Calculated properties

VRhGe [#129]
functional: r2SCAN meta-GGA
ratio of absorption cross-section to particle volume for a small sphere suspended in water at wavelengths of 400 to 700 nm: 11 μm²/μm³
ratio of absorption cross-section to particle volume for a small sphere suspended in water at wavelengths of 700 to 1350 nm: 2.8 μm²/μm³

LiMn₃Br₈ [#166]
functional: r2SCAN+U+rVV10
3d orbital population per Mn atom (occupied states): 5.2
occupied Mn 3d band centre relative to E_F: -3.57 eV
4p orbital population per Br atom (occupied states): 5.5
occupied Br 4p band centre relative to E_F: -2.23 eV

Ti₂TaPb [#123]
functional: r2SCAN meta-GGA
mean interband ε″ (800–2500 nm): 30

natrochalcite (NaCu₂H₃S₂O₁₀)
functional: r2SCAN meta-GGA
V/N: 9.9 Å^3/atom

CuAsF6 [Fm-3m]
functional: HSE06 hybrid DFT
calculated E_gap: 1.02 eV

CsKTeF₆ [#149]
functional: PBEsol+D3
V/N: 22.7 Å^3/atom

Ni2TiO4 [Fd-3m]
functional: r2SCAN+U
nearest-neighbour Ti–O distance: 1.84 Å
nearest-neighbour Ni–O distance: 2.07 Å

SrCa3FePtO8 [Amm2]
functional: DFT (PBEsol)
heat of formation: -2.15 eV per atom